Formula, Space group, Theory, Remark, Result
antiperovskite Ti3InC, Pm-3m, DFT-PBE, -, cell volume V (5 atoms) 76.55 Å³
double perovskite Sr2CoTeO6, -, DFT-r2SCAN, -, unit cell volume (20 atoms) 251.2 Å³
orthorhombic In4GaB2P7, "Imm2, orthorhombic", DFT-r2SCAN, -, unit cell volume (Z = 2) 567.1 Å³
orthorhombic CISb, "Pmmn, orthorhombic", PET-OMat-S+D3(BJ) (machine-learned potential), doubtful: it relaxed to a cell whose proportions differ from the given one's by over 8%, unit cell volume (6 atoms) 198.9 Å³; volume per atom 33.16 Å³